Simulation summary

We ran r²SCAN on Ag2Mg3Pt (space group P4/mmm) and found that its volume of the unit cell (6 atoms) is 103.0 Å³.
We ran r²SCAN on Al5Ga2 (space group R-3m) and found that its volume of the unit cell (hexagonal axes) is 350.5 Å³, its number of atoms in the cell is 21 and its volume per atom is 16.69 Å³.
We ran PBEsol on SnSiC2 (space group P3m1) and found that its volume of the unit cell is 52.17 Å³ and its number of atoms in the cell is 4.
When Be3KLi2P3 (space group P6_3/mmc) is calculated with r²SCAN, the volume of the unit cell (18 atoms) is 315.0 Å³.
When ZrHfGa6 (space group P4/mmm) is calculated with PBEsol, the volume of the unit cell (8 atoms) is 133.5 Å³ and the volume per atom is 16.68 Å³.
When AlAs2In4P3 (space group Imm2) is calculated with PBEsol, the volume of the unit cell is 507.0 Å³ and the number of formula units Z is 2.
When fluorite-type PtGa2 (space group Fm-3m) is calculated with PBEsol, the volume of the unit cell is 207.7 Å³ and the number of atoms in the cell is 12.
When CsI2K2ORb (space group I4mm) is calculated with r2SCAN+rVV10, the volume of the unit cell is 524.9 Å³ and the number of formula units Z is 2.
We ran r²SCAN on B3C17 (space group R-3) and found that its volume of the unit cell (hexagonal axes, 120 atoms) is 754.8 Å³.
When AgCdRbTe2 (space group I-4m2) is calculated with r²SCAN, the volume of the unit cell (10 atoms) is 327.2 Å³ and the volume per atom is 32.72 Å³.
We ran rVV10 on STe2Ti (space group P2_1/m) and found that its volume of the unit cell is 196.8 Å³ and its number of atoms in the cell is 8.
When EuO8RbSe2 (space group C2/m) is calculated with r²SCAN, the volume of the unit cell is 447.1 Å³ and the number of formula units Z is 2.